{"compound": "Rh3HgPbS2", "space_group": "No. 166", "system": "gap: HSE06", "method": "r²SCAN, with independent particles", "thickness needed to block 193 nm light to OD 3 [nm]": 69, "film RI at 193 nm": 1.56, "optical constant k of the film at 193 nm": 1.57}